Calculated properties

When tetragonal MnCdTe₂ in No. 115 is calculated with PBE, the magnetic moment per formula unit is 0.00 μB.
We ran r²SCAN+rVV10 on tetragonal InPb₂I₅ in No. 140 and found that its magnetic moment per formula unit is 0.00 μB.
We ran PBE+U on tetragonal Mn₄Cs₂O₉ in No. 122 (remark: another spin order may be lower) and found that its magnetic moment per formula unit is 12.0 μB.
We ran r2SCAN on cubic Co₁₀GeB₃ in No. 225 and found that its magnetic moment per formula unit is 11.8 μB.
When tetragonal NaSbTe₂ in No. 141 is calculated with r²SCAN+rVV10, the magnetic moment per formula unit is 0.00 μB.
When L12 GaFe₃ is calculated with PBEsol, the magnetic moment per formula unit is 6.87 μB.
When hexagonal Pt₃LuB₂ in No. 191 is calculated with PBE, the magnetic moment per formula unit is 0.00 μB.
We ran PW91 on orthorhombic Ru₂SrPbO₆ in No. 44 (remark: another spin order may be lower) and found that its magnetic moment per formula unit is 3.42 μB.
We ran r²SCAN+rVV10 on 1T-chromium disulfide and found that its magnetic moment per formula unit is 2.12 μB.
We ran r2SCAN on monoclinic Cu₃Cs₄F₁₀ in No. 5 and found that its magnetic moment per formula unit is 3.00 μB.
When tetragonal VZr₂Si in No. 113 is calculated with r2SCAN, the magnetic moment per formula unit is 0.00 μB.
When SrCaFeNbO6 in F-43m is calculated with r2SCAN (remark: other calculations of this phase find no net moment), the magnetic moment per formula unit is 1.88 μB.